At the r2SCAN level, LaPd9Au3 intermetallic in C2/m, no. 12 shows a states at the Fermi level of 0.83 per eV per atom.
At the HSE06 + spin-orbit coupling level, Cd2ZnTe3 in Cc shows a undoped carriers of each sign (900 K) of 1.7e+15 per cm³.
At the optB88-vdW level, Mo2W2Si7Ge in I4mm, no. 107 shows a density of states within about 0.4 eV of the Fermi level of 0.154 states/eV per atom.
According to r2SCAN + spin-orbit coupling, BaFeCoAs2 in I-4m2 has an orbital moments (spins along [1 −1 0], Fe) of 0.070 μB, an orbital moments (spins along [1 −1 0], Co) of 0.088 μB and an orbital moments (spins along c, Co) of 0.102 μB.